| compound | symmetry | theory | result |
|---|---|---|---|
| MgNi2P2 | I4/mmm | r²SCAN | conventional cell volume 131.1 Å³; number of atoms in the cell 10 |
| Cu3AgSb4S8 | Pm | HSE06 | unit cell volume (16 atoms) 346.6 Å³ |
| cerium oxychloride | P4/nmm | r²SCAN+U | unit-cell volume (Z = 2) 114.7 Å³; volume per atom 19.12 Å³ |
| Ti2NbCN2 | Amm2 | r²SCAN | cell volume V (Z = 4) 243.6 Å³ |
| Al6MoWCo4 intermetallic | I4/mmm | PBEsol | unit cell volume 300.0 Å³; number of atoms in the cell 24; volume per atom 12.50 Å³ |
| Pd2Ag2Zn intermetallic | I4/mmm | r²SCAN | unit cell volume (10 atoms) 154.4 Å³; volume per atom 15.44 Å³ |
| Cr2GaC MAX phase | P63/mmc | PBEsol | cell volume (Z = 2) 85.95 Å³ |
| Mo2AuC | R3m | r²SCAN+SOC | cell volume V (hexagonal axes, 12 atoms) 165.4 Å³ |